| Crystal | Space group | Functional | Remark | Result |
|---|---|---|---|---|
| cubic V6SnSb | Pm-3 | r2SCAN meta-GGA | - | unit cell volume (8 atoms) 119.1 Å³ |
| tetragonal Ca4MgZn5 | P4/mmm | r2SCAN meta-GGA | - | unit cell volume 229.4 Å³; number of formula units Z 1; volume per atom 22.94 Å³ |
| tetragonal Na2Si2O5 (sodium disilicate) | P4/mmm | DFT (PBE) | - | unit cell volume 89.55 Å³; number of formula units Z 1 |
| orthorhombic NaTlO | Pmmn | HSE06 hybrid DFT | doubtful: it relaxed to a cell whose proportions differ from the given one's by over 8% | unit cell volume (Z = 2) 126.2 Å³ |
| hexagonal TaWS4 | P-6m2 | rev-vdW-DF2 | - | unit cell volume (Z = 1) 111.9 Å³ |
| triclinic ZnCd2Al2Se6 | P1 | SevenNet-0 (machine-learned potential) | - | unit cell volume (11 atoms) 299.6 Å³; volume per atom 27.24 Å³ |
| trigonal TiSnSe4 | P3m1 | PET-MAD-S 1.6+D3(BJ) (machine-learned potential) | - | unit cell volume 145.6 Å³; number of formula units Z 1 |
| orthorhombic ZrTi5Ga2C2 | Amm2 | r2SCAN+D3(BJ)-ATM | - | unit cell volume (20 atoms) 290.2 Å³ |
| trigonal Li2VF6 | P-31m | r2SCAN meta-GGA | - | unit cell volume (9 atoms) 88.12 Å³; volume per atom 9.791 Å³ |
| bcc antimony | - | HSE06 hybrid DFT | - | unit cell volume (2 atoms) 52.14 Å³; volume per atom 26.07 Å³ |
| tetragonal VCr2 | I4/mmm | r2SCAN meta-GGA | - | unit cell volume (6 atoms) 71.19 Å³; volume per atom 11.86 Å³ |
| La4FeOS6 | P63mc | r2SCAN meta-GGA | - | unit cell volume 532.3 Å³; number of atoms in the cell 24 |
| orthorhombic Al2IrCrO8 | Cmmm | DFT (PBEsol) | - | unit cell volume 227.6 Å³; number of formula units Z 2 |
| rhombohedral NiZrO3 | R-3 | DFT (PBEsol) | - | unit cell volume (hexagonal axes) 333.3 Å³; number of formula units Z 6; volume per atom 11.11 Å³ |
| trigonal Fr2KI3 | P-3m1 | SG4 | - | unit cell volume 654.8 Å³; number of atoms in the cell 12; volume per atom 54.57 Å³ |
| tetragonal Ba2Zn3As2O2 | I4/mmm | r2SCAN meta-GGA | - | unit cell volume (Z = 2) 346.0 Å³; volume per atom 19.22 Å³ |
| orthorhombic KNa2AuO2 | Pnnm | r2SCAN meta-GGA | - | unit cell volume 214.5 Å³; number of atoms in the cell 12 |
| orthorhombic GaAl5Sb6 | C222 | DFT (PBEsol) | - | unit cell volume 701.3 Å³; number of formula units Z 2; volume per atom 29.22 Å³ |
| monoclinic Ga2Si2O7 | P2_1/c | r2SCAN+D3(BJ) | - | unit cell volume (Z = 2) 238.4 Å³; volume per atom 10.84 Å³ |
| skutterudite Sn3Ir2Se3 | R-3 | r2SCAN+rVV10 | - | unit cell volume (hexagonal axes, 96 atoms) 2176 Å³ |
| cubic Mg4NiRh6Bi6 | Im-3m | r2SCAN+rVV10 | - | unit cell volume (Z = 2) 649.1 Å³; volume per atom 19.09 Å³ |
| weberite-type La3TaO7 | Cmcm | r2SCAN meta-GGA | - | unit cell volume (44 atoms) 660.0 Å³ |
| tetragonal Zn5Se4Te | I-4m2 | DFT-LDA | - | unit cell volume (20 atoms) 450.7 Å³ |
| tetragonal BaMnCoP2 | I-4m2 | r2SCAN meta-GGA | - | unit cell volume 179.4 Å³; number of formula units Z 2; volume per atom 17.94 Å³ |